First-principles data

compound	case	functional	remark	result
VRh on c-BN(001)	-	r2SCAN with HSE06 band edges	this method failed its lab check	n-type Schottky barrier height 3.41 eV; p-type Schottky barrier height 2.37 eV
monolayer SnO on Ta(110)	-	r2SCAN+rVV10 with HSE06 band edges	this method failed a lab check: a barrier's change between two contacts, against spectra	n-type Schottky barrier height 1.536 eV; p-type Schottky barrier height 2.452 eV
C2/m TaTe2(20-1) on F-43m BP(111)B	-	r2SCAN+rVV10 with HSE06 band edges	this method failed a lab check: a barrier's change between two metals on one substrate	n-type Schottky barrier height 1.39 eV; p-type Schottky barrier height 0.56 eV
1L ZrSe₃/Au (100) interface	-	r2SCAN+rVV10 with HSE06 band edges	the sheet didn't stay whole; this method failed a lab check: a barrier's change between two contacts, against spectra	n-type Schottky barrier height 0.509 eV; p-type Schottky barrier height 0.714 eV
HfGe₂ contact to Ge (110)	-	r2SCAN with HSE06 band edges	-	n-type Schottky barrier height 0.618 eV; p-type Schottky barrier height 0.0347 eV
Ta₂Se contact to Si (110)	-	r2SCAN with HSE06 band edges	this method failed its lab check	n-type Schottky barrier height 0.36 eV; p-type Schottky barrier height 0.76 eV
fcc Au (111)/monoclinic Bi₂Se₃O₁₀ (100), lattice match 2	-	r2SCAN+rVV10 with HSE06 band edges	this method failed a lab check: a barrier's change between two metals on one substrate	n-type Schottky barrier height 0.637 eV; p-type Schottky barrier height 4.06 eV
β-Mo₂N (001)/monoclinic XeF₃ (111̄)	-	r2SCAN+rVV10 with HSE06 band edges	this method failed a lab check: a barrier's change between two metals on one substrate	n-type Schottky barrier height 2.36 eV; p-type Schottky barrier height 1.87 eV
In contact to AlP (110)	-	r2SCAN with HSE06 band edges	this method failed a lab check: a barrier's change between two contacts on one III–V crystal; this method failed a lab check: a barrier's change between two nitrides or other such compounds on Si or Ge	n-type Schottky barrier height 1.10 eV; p-type Schottky barrier height 1.15 eV
L12 CuAu₃ (110)/cubic SrF₂ (110)	-	r2SCAN+rVV10 with HSE06 band edges	this method failed a lab check: a barrier's change between two metals on one substrate	n-type Schottky barrier height 3.22 eV; p-type Schottky barrier height 5.85 eV
α-Ta (110)/rhombohedral FeBO₃ (101̄1)	-	r2SCAN+rVV10 with HSE06 band edges	this method failed a lab check: a barrier's change between two metals on one substrate	n-type Schottky barrier height 0.954 eV; p-type Schottky barrier height 2.78 eV
cubic TiN (100)/orthorhombic BaMgF₄ (010)	-	r2SCAN+rVV10 with HSE06 band edges	this method failed a lab check: a barrier's change between two metals on one substrate	n-type Schottky barrier height 1.35 eV; p-type Schottky barrier height 8.11 eV
rhombohedral SrSn₂As₂ (0001)/cubic HfO₂ (111)	-	r2SCAN+rVV10 with HSE06 band edges	this method failed a lab check: a barrier's change between two metals on one substrate	n-type Schottky barrier height 1.19 eV; p-type Schottky barrier height 4.24 eV
Si_Ga at the Au(001)/GaAs(001) interface	1.56×10¹⁴/cm²	HSE06	a lone dopant may differ; an idealized interface; the same calculation in r2SCAN failed its lab check on Si and Ge	barrier height for electrons (Φ_B,n) 0.66 eV; p-type Schottky barrier height 0.69 eV
RhSi contact to InAs (110)	-	r2SCAN with HSE06 band edges	this method failed a lab check: a barrier's change between two contacts on one III–V crystal; this method failed a lab check: a barrier's change between two nitrides or other such compounds on Si or Ge	n-type Schottky barrier height -0.391 eV; p-type Schottky barrier height 0.640 eV
FeZn₁₃ contact to α-Ga₂O₃ (0001)	-	r2SCAN with HSE06 band edges	this method failed its lab check	n-type Schottky barrier height 0.91 eV; p-type Schottky barrier height 3.72 eV
ScPd contact to O-terminated diamond (100)	-	r2SCAN with HSE06 band edges	this method failed its lab check	n-type Schottky barrier height 3.15 eV; p-type Schottky barrier height 2.15 eV
hexagonal Tm (101̄0)/tetragonal CaMoO₄ (001)	-	r2SCAN+rVV10 with HSE06 band edges	this method failed a lab check: a barrier's change between two metals on one substrate; 4f levels left out	n-type Schottky barrier height 0.35 eV; p-type Schottky barrier height 4.47 eV
TiGa₃ contact to 6H-SiC (0001)	-	r2SCAN with HSE06 band edges	this method failed its lab check	n-type Schottky barrier height 1.00 eV; p-type Schottky barrier height 1.91 eV
ScGa on AlN(000-1)	-	r2SCAN with HSE06 band edges	this method failed its lab check	n-type Schottky barrier height 2.00 eV; p-type Schottky barrier height 3.61 eV
C₄₉-TiSi₂ contact to Ga₂AsP (110)	-	r2SCAN with HSE06 band edges	this method failed a lab check: a barrier's change between two contacts on one III–V crystal; this method failed a lab check: a barrier's change between two nitrides or other such compounds on Si or Ge	n-type Schottky barrier height 1.03 eV; p-type Schottky barrier height 0.774 eV
R-3c Ni3C(01-12) on P41212 SiO2(100)	-	r2SCAN+rVV10 with HSE06 band edges	this method failed a lab check: a barrier's change between two metals on one substrate	n-type Schottky barrier height 3.60 eV; p-type Schottky barrier height 3.95 eV